First-principles data

When Pb3C2Ge in P3m1, No. 156 is calculated with PBE+SOC, the unit-cell volume is 140.8 Å³ and the number of atoms in the cell is 6.

We ran DFT-LDA on InGaSb2 in P3m1, No. 156 and found that its volume of the conventional unit cell is 122.1 Å³ and its number of formula units Z is 1.

We ran r2SCAN meta-GGA on LiVO3 in Pnma, No. 62 and found that its conventional cell volume (Z = 4) is 234.6 Å³.

When Fr2NaInF6 in Fm-3m, No. 225 is calculated with DFT (PBEsol), the unit cell volume is 723.8 Å³ and the number of formula units Z is 4.